crystal & symmetry & system & theory & remark & result \\
\hline
BiGaO₆Te & P3̄1c & - & r2SCAN shifted to the HSE06 gap & - & energy at which direct absorption first reaches 1 per micrometre 3.97 eV; theoretical onset–gap separation (E_onset − E_gap) 0.44 eV; energy at which direct absorption first reaches 10 per micrometre 4.29 eV; 589 nm absorption coefficient due to k-conserving transitions 0.00 per μm; ideal solar cell efficiency for a 0.5 μm thick absorber with direct absorption only 0.0 % \\
F₆KRuTl & I4̄m2 & - & r2SCAN meta-GGA & - & ΔE_hull 23 meV/atom; atomisation energy per atom 3.92 eV/atom; mass density 5.07 g/cm³; formation energy E_f calculated with spin–orbit coupling (SOC) -2.288 eV/atom \\
a-Al₀.₅₁Si₀.₂₉B₀.₂O₁.₃₈₈N₀.₁₇₂ & - & - & r2SCAN with HSE06's shift & a learned potential made the glass & theoretical optical band gap Eg from the Tauc plot 5.961 eV; RI at 633 nm 1.621 \\
Zr2GaC & R-3m & (0001) surface, ending in Zr over C & r2SCAN meta-GGA & - & WF 4.5 eV \\
La6NiAu2N & P21/c & - & r2SCAN meta-GGA & - & electric field gradient Vzz at Ni -4.92 ×10²¹ V/m²; electric field gradient asymmetry η at the nickel nucleus 0.16; size of the Ni NMR quadrupolar coupling CQ 19.3 MHz; position of the highest-frequency peak in the nickel NQR spectrum 9.68 MHz; electric field gradient Vzz at N 0.44 ×10²¹ V/m²; electric field gradient asymmetry η at the nitrogen nucleus 0.68 \\
AlAs₃In₂ & Imm2 & (010) surface, 6.3 Å thick film & r2SCAN meta-GGA & - & valence band maximum below the vacuum level 5.2 eV \\
C14H8S2 & P21/c & - & r2SCAN+rVV10 & - & C 2p orbital occupancy per atom 3.1; H 1s orbital occupancy per atom 0.7; centroid of the occupied H 1s PDOS (E_VBM = 0) -6.26 eV; S 3p orbital occupancy per atom 3.9; centroid of the occupied S 3p PDOS (E_VBM = 0) -3.90 eV \\
AsBiSe₃ & R3m & electron transport & HSE06+SOC & - & Seebeck coefficient α for a doping density of 1e+18/cm³ at 600 K -359 uV/K; Seebeck coefficient α for a doping density of 1e+19/cm³ at 600 K -212 uV/K; Seebeck coefficient α for a doping density of 1e+20/cm³ at 600 K -101 uV/K \\
Al₂Cu₂STe₃ & C2 & - & r2SCAN+rVV10 and r2SCAN & - & elastic stiffness constant C11 105 GPa; elastic stiffness constant C12 52.3 GPa; elastic stiffness constant C13 40.1 GPa; elastic stiffness constant C22 87.8 GPa; elastic stiffness constant C23 52.3 GPa; elastic stiffness constant C33 103 GPa \\
Ba₂CaSrTe₄ & P2/m & - & GW (G0W0 from r2SCAN) & - & theoretical minimum direct band gap 2.99 eV; Z(VBM) 0.79; renormalisation factor Z at the conduction-band minimum 0.81; theoretical Eg (with SOC) 2.72 eV; theoretical direct band gap with SOC 2.74 eV \\
Fe₂Ni₇ & P3̄1m & - & r2SCAN meta-GGA & - & mean Bader charge on iron atoms 0.37 e; mean Bader charge on nickel atoms -0.10 e \\
Ba₂GePt₈ & Amm2 & - & HSE06 hybrid DFT & - & theoretical bandgap 0.0 eV \\
NbNiV₄ & F4̄3m & - & r2SCAN meta-GGA & - & density of states within about 0.2 eV of the Fermi energy 1.360 states/eV per atom \\
K₂LaTe₄U & P2/m & - & r2SCAN+rVV10 & - & volume 38 Å^3/atom \\
CoCuS₂ & P2₁/m & - & HSE06 hybrid DFT & - & theoretical minimum direct band gap 1.97 eV; theoretical Eg (with SOC) 1.26 eV \\
RuSn & Pm3̄m & - & r2SCAN meta-GGA & - & Ru-4d N(EF) per eV per Ru atom 0.25; Sn-5s N(EF) per eV per Sn atom 0.036; Sn-5p N(EF) per eV per Sn atom 0.028 \\